Calculated properties

Calculations on the potassium zirconium sulfide K3ZrS3 (#12) with DFT-HSE06 yield a calculated band gap of 0.93 eV.
Calculations on the yttrium aluminum oxide YAlO3 (#62) (6 GPa) with DFT-HSE06 yield a calculated band gap of 7.42 eV.
Calculations on C10H7Cu3I2N2S (#12) with DFT-HSE06 yield a calculated band gap of 2.42 eV.
Calculations on the Ni-Zn-In compound Ni6ZnIn (#123) with DFT-r2SCAN yield a calculated band gap of 0.00 eV.